Simulation summary

r2SCAN+rVV10 run on triclinic In4CdAg3 (P1, #1) finished: charge-current spin polarization P_j (majority spin positive) = 0.00 %, square root of the Fermi-surface average of v_F² = 9.61 10⁵ m/s, min. plasma freq. over all directions = 5.08 eV, resistivity scaling figure of merit ρ_0 × λ = 15.4 10⁻¹⁶ Ω m², resistivity times electron mean free path along the axis where the product is smallest = 13.1 10⁻¹⁶ Ω m², resistivity–mean free path product along the least favorable axis = 19.4 10⁻¹⁶ Ω m²
r2SCAN run on L21 SnMnCo2 finished: charge-current spin polarization P_j (majority spin positive) = 86 %, min. plasma freq. over all directions = 5.20 eV, ħω_p (largest principal component) = 5.20 eV, resistivity scaling figure of merit ρ_0 × λ = 11.8 10⁻¹⁶ Ω m², resistivity times electron mean free path along the axis where the product is smallest = 11.8 10⁻¹⁶ Ω m², resistivity–mean free path product along the least favorable axis = 11.8 10⁻¹⁶ Ω m²